{"formula": "AgGaTeSe", "sg": "Cc, no. 9", "case": "F_{Te}, growth conditions most conducive to defect formation", "xc": "r2SCAN+rVV10 with HSE06 band edges", "formation energy with Fermi level at valence band top (charge +1) [eV]": 1.13, "formation energy with Fermi level at valence band top (charge 0) [eV]": 2.25, "formation energy with Fermi level at valence band top (charge -1) [eV]": 2.76}
{"formula": "BeCdSi2P4", "sg": "I-4, no. 82", "case": "O_{P}, growth conditions most conducive to defect formation", "xc": "r2SCAN with HSE06 band edges", "remark": "further charges may be stable", "formation energy with Fermi level at valence band top (charge +1) [eV]": 1.45, "formation energy with Fermi level at valence band top (charge 0) [eV]": 2.66, "formation energy with Fermi level at valence band top (charge -1) [eV]": 3.76, "formation energy with Fermi level at valence band top (charge -2) [eV]": 6.39}
{"formula": "HgCd2S3", "sg": "Cmc21, no. 36", "case": "Li_{Hg}, growth conditions most conducive to defect formation", "xc": "r2SCAN+rVV10 with HSE06 band edges", "remark": "further charges may be stable", "formation energy with Fermi level at valence band top (charge +1) [eV]": 0.99, "formation energy with Fermi level at valence band top (charge -1) [eV]": 1.14}
{"formula": "MgS2O7", "sg": "P-1", "case": "Mg vacancy, site 1a at 0 0 0, in the growth that favours it most", "xc": "r2SCAN with HSE06 band edges", "remark": "further charges may be stable", "formation energy with Fermi level at valence band top (charge -1) [eV]": 4.39, "formation energy with Fermi level at valence band top (charge -2) [eV]": 7.54}
{"formula": "Ca2GeSiN4", "sg": "I-4, no. 82", "case": "O_{N}, host decomposition products as atomic reservoirs", "xc": "r2SCAN with HSE06 band edges", "formation energy with Fermi level at valence band top (charge +1) [eV]": -0.92, "formation energy with Fermi level at valence band top (charge 0) [eV]": 2.57, "formation energy with Fermi level at valence band top (charge -1) [eV]": 5.44}
{"formula": "tetragonal PTO", "sg": "P4mm, no. 99", "case": "Fe_{i}, growth conditions most conducive to defect formation", "xc": "r2SCAN with HSE06 band edges", "remark": "further charges may be stable", "formation energy with Fermi level at valence band top (charge +4) [eV]": -3.48, "formation energy with Fermi level at valence band top (charge +3) [eV]": -3.20, "formation energy with Fermi level at valence band top (charge +2) [eV]": -1.81, "formation energy with Fermi level at valence band top (charge +1) [eV]": 0.39, "formation energy with Fermi level at valence band top (charge 0) [eV]": 2.95}
{"formula": "Sr2YAlTe5", "sg": "Cmc21, no. 36", "case": "Sr_{Y}, growth conditions most conducive to defect formation", "xc": "r2SCAN+rVV10 with HSE06 band edges", "remark": "further charges may be stable", "formation energy with Fermi level at valence band top (charge +1) [eV]": 1.75, "formation energy with Fermi level at valence band top (charge 0) [eV]": 1.21, "formation energy with Fermi level at valence band top (charge -1) [eV]": 1.39}
{"formula": "orthorhombic distrontium silicide", "case": "Si_{i}, growth conditions most conducive to defect formation", "xc": "r2SCAN with HSE06 band edges", "formation energy with Fermi level at valence band top (charge +4) [eV]": 1.61, "formation energy with Fermi level at valence band top (charge +3) [eV]": 1.21, "formation energy with Fermi level at valence band top (charge +2) [eV]": 0.89, "formation energy with Fermi level at valence band top (charge +1) [eV]": 1.20, "formation energy with Fermi level at valence band top (charge -1) [eV]": 2.37, "formation energy with Fermi level at valence band top (charge -2) [eV]": 3.23}
{"formula": "chalcopyrite GaAlN2", "case": "Si_{Ga}, growth conditions most conducive to defect formation", "xc": "r2SCAN with HSE06 band edges", "formation energy with Fermi level at valence band top (charge +1) [eV]": -2.51, "formation energy with Fermi level at valence band top (charge 0) [eV]": 1.67}
{"formula": "Dy2O3", "sg": "Ia-3", "case": "Cr on Dy's site, site 8a at 0 0 0, in the growth that favours it most", "xc": "r2SCAN with HSE06 band edges", "formation energy with Fermi level at valence band top (charge -3) [eV]": 17.43}
{"formula": "orthorhombic inverse perovskite Sr3SiO", "case": "H_{i}, growth conditions most conducive to defect formation", "xc": "r2SCAN+rVV10 with HSE06 band edges", "remark": "further charges may be stable", "formation energy with Fermi level at valence band top (charge +1) [eV]": 0.51, "formation energy with Fermi level at valence band top (charge -1) [eV]": 1.62}
{"formula": "Ba2LaSbO6", "sg": "R-3, no. 148", "case": "Va_{La}, growth conditions most conducive to defect formation", "xc": "r2SCAN with HSE06 band edges", "formation energy with Fermi level at valence band top (charge +1) [eV]": 2.59, "formation energy with Fermi level at valence band top (charge 0) [eV]": 3.91, "formation energy with Fermi level at valence band top (charge -3) [eV]": 8.21}
{"formula": "zinc diselenite", "sg": "Pbcn, no. 60", "case": "H_{i}, host decomposition products as atomic reservoirs", "xc": "r2SCAN with HSE06 band edges", "formation energy with Fermi level at valence band top (charge +1) [eV]": -0.98, "formation energy with Fermi level at valence band top (charge 0) [eV]": 1.88, "formation energy with Fermi level at valence band top (charge -1) [eV]": 4.38}
{"formula": "BaAgScTe2Se", "sg": "Cmcm", "case": "Te vacancy, in the growth that favours it most", "xc": "r2SCAN+rVV10 with HSE06 band edges", "remark": "further charges may be stable; By its imaginary polar vibration the perfect crystal would distort at 0 K, and these numbers are for the undistorted form", "formation energy with Fermi level at valence band top (charge +2) [eV]": 1.28, "formation energy with Fermi level at valence band top (charge +1) [eV]": 1.79, "formation energy with Fermi level at valence band top (charge 0) [eV]": 2.34}
{"formula": "2H-tungsten diselenide", "case": "Ru_{i}, growth conditions most conducive to defect formation", "xc": "r2SCAN+rVV10 with HSE06 band edges", "formation energy with Fermi level at valence band top (charge +2) [eV]": 3.09, "formation energy with Fermi level at valence band top (charge +1) [eV]": 3.31, "formation energy with Fermi level at valence band top (charge 0) [eV]": 3.81, "formation energy with Fermi level at valence band top (charge -1) [eV]": 4.71, "formation energy with Fermi level at valence band top (charge -2) [eV]": 5.91}
{"formula": "CdGaON", "sg": "Pca21, no. 29", "case": "C_{O}, host decomposition products as atomic reservoirs", "xc": "r2SCAN with HSE06 band edges", "remark": "further charges may be stable", "formation energy with Fermi level at valence band top (charge +2) [eV]": 1.58, "formation energy with Fermi level at valence band top (charge 0) [eV]": 4.71, "formation energy with Fermi level at valence band top (charge -1) [eV]": 6.19, "formation energy with Fermi level at valence band top (charge -2) [eV]": 8.30}